We ran DFT (PBEsol) on D019 AlZr3 and found that its unit cell volume (Z = 2) is 163.0 Å³ and its volume per atom is 20.37 Å³.
We ran r²SCAN+D3(BJ)-ATM on KAlSnO4 [I-4] and found that its unit-cell volume is 242.8 Å³ and its number of formula units Z is 2.
When MoW3S4O4 [Pm, #6] is calculated with r²SCAN+D3(BJ), the volume of the unit cell is 175.7 Å³ and the number of atoms in the cell is 12.
We ran r2SCAN meta-GGA on TiCaK2S4 [P2/m, #10] and found that its volume of the conventional unit cell (8 atoms) is 188.7 Å³ and its volume per atom is 23.59 Å³.
When lithium zinc phosphide [P6_3mc, #186] is calculated with DFT (PBEsol), the unit cell volume (6 atoms) is 87.96 Å³ and the volume per atom is 14.66 Å³.
We ran BEEF-vdW on Ag2RuZr [I4/mmm, #139] and found that its unit cell volume is 140.9 Å³ and its number of formula units Z is 2.
We ran MACE-MPA-0 (machine-learned potential) on Bi2Sn6AuAg [C2, #5] and found that its cell volume V is 549.5 Å³ and its number of atoms in the cell is 20.
We ran r2SCAN meta-GGA on tungsten trisulphide [P4/nmm, #129] and found that its cell volume V (Z = 2) is 241.9 Å³.
We ran DFT (PBE) on K2PdPbO4 [I-4m2] and found that its cell volume is 253.8 Å³ and its number of formula units Z is 2.
We ran r²SCAN+rVV10 on Cs2AgBr2F2 [Cmce] and found that its unit-cell volume (28 atoms) is 788.8 Å³.
We ran PET-OMat-S (machine-learned potential) on MnPbZnMgO6 [R3, #146] and found that its cell volume V (hexagonal axes) is 340.6 Å³ and its number of atoms in the cell is 30.
When BiLiCs2Br6 [Fm-3m, #225] is calculated with HSE06 hybrid DFT, the unit cell volume is 1424 Å³, the number of formula units Z is 4 and the volume per atom is 35.61 Å³.
When Zr2HfTi [P4/mmm, #123] is calculated with HSE06 hybrid DFT, the unit cell volume is 87.20 Å³ and the number of formula units Z is 1.
When RbCsH2Br4 [I422, #97] is calculated with HSE06 hybrid DFT, the unit-cell volume is 546.1 Å³, the number of atoms in the cell is 16 and the volume per atom is 34.13 Å³.
When BaB2O4 [Pbcn] is calculated with r2SCAN meta-GGA, the cell volume (Z = 4) is 394.8 Å³.
We ran rigid-ion Morse (force field) on BaAl2ZrO6 [R32] and found that its unit cell volume (hexagonal axes) is 327.7 Å³, its number of formula units Z is 3 and its volume per atom is 10.92 Å³.